chromium nitride (100) [Fm-3m] covered by Zr3Al3C5(0001) [P6_3/mmc] by r2SCAN+rVV10 → shortest distance across 1.93 Å, interface dipole -0.76 eV
RbNdO2 in R-3m by DFT (r2SCAN) → nearest neighbours (Nd–O) 2.42 Å, nearest neighbours (Rb–O) 2.96 Å
indium monoselenide (0001) [P6_3/mmc] covered by sodium chloride (110) [Fm-3m] by r2SCAN+rVV10 → work of separation 0.184 J/m², shortest distance across 3.26 Å, interface dipole 0.154 eV
CdPdH2F8 in C2/m by r2SCAN+rVV10 shifted to the HSE06 gap → refractive index at 589 nm (along b) 1.59, refractive index at 589 nm (at 7° from a) 1.64, refractive index at 589 nm (nearly perpendicular to the ab plane) 1.72